{"formula": "Cd2P3Cl", "sg": "C2/c", "case": "holes", "xc": "r2SCAN + SOC", "peak relaxation-time-normalized power factor at room temperature [×10¹⁰ W/(m K² s)]": 5.9, "peak relaxation-time-normalized power factor at 600 K [×10¹⁰ W/(m K² s)]": 18, "peak relaxation-time-normalized power factor at 900 K [×10¹⁰ W/(m K² s)]": 29}
{"formula": "ZnCo2Se4", "sg": "Fd-3m", "case": "p-type transport", "xc": "HSE06 + SOC", "peak relaxation-time-normalized power factor at room temperature [×10¹⁰ W/(m K² s)]": 7.0, "peak relaxation-time-normalized power factor at 600 K [×10¹⁰ W/(m K² s)]": 18, "peak relaxation-time-normalized power factor at 900 K [×10¹⁰ W/(m K² s)]": 31}
{"formula": "strontium aluminate", "sg": "Ama2", "case": "p-type transport", "xc": "HSE06 + SOC", "peak relaxation-time-normalized power factor at room temperature [×10¹⁰ W/(m K² s)]": 15, "peak relaxation-time-normalized power factor at 600 K [×10¹⁰ W/(m K² s)]": 23, "peak relaxation-time-normalized power factor at 900 K [×10¹⁰ W/(m K² s)]": 25}
{"formula": "Cu2MgSe2", "sg": "R-3m", "case": "p-type transport", "xc": "r2SCAN + SOC", "remark": "The undoped crystal's own electrons and holes change the coefficient by 10 μV/K or more up to 10¹⁸ per cm³ at 600 K and up to 10¹⁹ at 900 K, and the second set's often at heavier doping and lower temperature too. Those values, of which some even have their sign reversed, hang on the gap, and on giving electrons and holes the same relaxation time. r2SCAN usually makes a gap too narrow. HSE06 gives these bands a gap of 1.27 eV", "peak relaxation-time-normalized power factor at room temperature [×10¹⁰ W/(m K² s)]": 26, "peak relaxation-time-normalized power factor at 600 K [×10¹⁰ W/(m K² s)]": 69, "peak relaxation-time-normalized power factor at 900 K [×10¹⁰ W/(m K² s)]": 96}
{"formula": "Rb2AgTaS4", "sg": "Fddd", "case": "p-type transport", "xc": "r2SCAN + SOC", "peak relaxation-time-normalized power factor at room temperature [×10¹⁰ W/(m K² s)]": 12, "peak relaxation-time-normalized power factor at 600 K [×10¹⁰ W/(m K² s)]": 27, "peak relaxation-time-normalized power factor at 900 K [×10¹⁰ W/(m K² s)]": 37}
{"formula": "In2HfS3", "sg": "P21/m", "case": "mobile electrons", "xc": "r2SCAN + SOC", "remark": "The undoped crystal's own electrons and holes change the coefficient by 10 μV/K or more up to 10¹⁹ per cm³ at 300 K, up to 10²⁰ at 600 K and up to 10²⁰ at 900 K, and the second set's often at heavier doping and lower temperature too. Those values hang on the gap, and on giving electrons and holes the same relaxation time. r2SCAN usually makes a gap too narrow. HSE06 gives these bands a gap of 0.11 eV", "peak relaxation-time-normalized power factor at room temperature [×10¹⁰ W/(m K² s)]": 9.2, "peak relaxation-time-normalized power factor at 600 K [×10¹⁰ W/(m K² s)]": 28, "peak relaxation-time-normalized power factor at 900 K [×10¹⁰ W/(m K² s)]": 45}
{"formula": "Ca2Ti3O8", "sg": "C2/m", "case": "mobile electrons", "xc": "HSE06 + SOC", "peak relaxation-time-normalized power factor at room temperature [×10¹⁰ W/(m K² s)]": 15, "peak relaxation-time-normalized power factor at 600 K [×10¹⁰ W/(m K² s)]": 32, "peak relaxation-time-normalized power factor at 900 K [×10¹⁰ W/(m K² s)]": 43}
{"formula": "TcP3", "sg": "Pnma", "case": "p-type transport", "xc": "r2SCAN + SOC", "remark": "The undoped crystal's own electrons and holes change the coefficient by 10 μV/K or more up to 10¹⁹ per cm³ at 600 K and up to 10²⁰ at 900 K, and the second set's often at heavier doping and lower temperature too. Those values, of which some even have their sign reversed, hang on the gap, and on giving electrons and holes the same relaxation time. r2SCAN usually makes a gap too narrow. HSE06 gives these bands a gap of 0.90 eV", "peak relaxation-time-normalized power factor at room temperature [×10¹⁰ W/(m K² s)]": 7.3, "peak relaxation-time-normalized power factor at 600 K [×10¹⁰ W/(m K² s)]": 20, "peak relaxation-time-normalized power factor at 900 K [×10¹⁰ W/(m K² s)]": 35}